Simulation summary

When beryllium telluride (P42/mnm, #136) is calculated with DFT-HSE06, the volume is 23 Å³ per atom. We ran DFT-r2SCAN on Zr2ZnAl (Cmmm) and found that its volume is 19 Å³ per atom. When Au5Mg4Y (P4/mmm, #123) is calculated with DFT-r2SCAN, the volume is 19 Å³ per atom. We ran DFT-r2SCAN on Gd3O4 (P-3m1, #164) and found that its volume is 15 Å³ per atom.